According to DFT-HSE06, the N<sub>O</sub>–Mg<sub>Ti</sub> pair in anatase (titanium(IV) oxide) (remark: shallow levels aren't counted) has a most negative stable charge state of -3 e. At the DFT-HSE06 level, Si on Hf's site next to Y on Hf's site in HfO2 (Pca21) (remark: shallow levels aren't counted) shows a most negative stable charge state of -3 e. According to DFT-HSE06, the Mg<sub>Al</sub>–C<sub>N</sub> pair in w-aluminium nitride (remark: shallow levels aren't counted) has a most negative stable charge state of -2 e. According to DFT-HSE06, the F<sub>i</sub>–F<sub>i</sub> pair in m-zirconium(IV) oxide (remark: shallow levels aren't counted) has a most negative stable charge state of -2 e. According to DFT-HSE06, the Va<sub>Si</sub>–Ga<sub>Si</sub> pair in 4H-carborundum (#186) (remark: Ga_Si–v_Si(-4) may not be converged; Ga_Si–v_Si can rearrange into a lower defect; shallow levels aren't counted) has a most negative stable charge state of -4 e. According to DFT-HSE06, B on Mg's site next to Sc on Mg's site in MgO (Fm-3m) (remark: B_Mg–Sc_Mg(-2) has rearranged away from the named sites; shallow levels aren't counted) has a most negative stable charge state of -2 e. At the DFT-HSE06 level, the Si<sub>Ga</sub>–S<sub>O</sub> pair in beta-gallium sesquioxide (#12) (remark: shallow levels aren't counted) shows a most negative stable charge state of 1 e. At the DFT-HSE06 level, Zn on Ga's site next to a vacancy of Ga in zinc-blende GaP (F-43m) (remark: Zn_Ga–v_Ga can rearrange into a lower defect; shallow levels aren't counted) shows a most negative stable charge state of -4 e.